Calculated properties

| formula | symmetry | method | remark | result |
|---|---|---|---|---|
| Zr2S5 | C2/m | r2SCAN+rVV10 | - | unit cell volume 1814 Å³; number of formula units Z 12; volume per atom 21.60 Å³ |
| Mo4N5 | C2/m | r2SCAN | - | cell volume (Z = 12) 1099 Å³ |
| BaZn2Si2O7 | Cmcm | rigid-ion Morse (force field) | doubtful: it relaxed to a cell whose proportions differ from the given one's by over 8% | unit-cell volume 648.2 Å³; number of atoms in the cell 48 |
| K2MgGe | Cmcm | r2SCAN | - | volume of the unit cell 556.2 Å³; number of atoms in the cell 16 |
| In2SeS | P-3m1 | r2SCAN+D3(BJ) | - | volume of the unit cell (8 atoms) 223.3 Å³ |
| Sb2Se5 | Fdd2 | PBEsol | - | cell volume 2149 Å³; number of atoms in the cell 56 |
| InAl3PAs3 | Pmm2 | PBEsol | - | conventional cell volume 187.7 Å³; number of atoms in the cell 8 |
| Ti6GaGe | Fm-3m | r2SCAN | - | unit-cell volume (32 atoms) 514.2 Å³; volume per atom 16.07 Å³ |
| RbPu(CO3)2 | C2/c | r2SCAN+U | - | volume of the unit cell (Z = 4) 581.6 Å³ |
| Cs2MoCdF6 | Fm-3m | MACE-MPA-0 (machine-learned potential) | - | cell volume V (40 atoms) 833.9 Å³; volume per atom 20.85 Å³ |
| GeSbSe | Pnna | HSE06+D3 | - | volume of the conventional unit cell 664.6 Å³; number of formula units Z 8 |
| Au3Ag3Sn2 | P-6m2 | PBEsol | - | unit cell volume (8 atoms) 146.8 Å³ |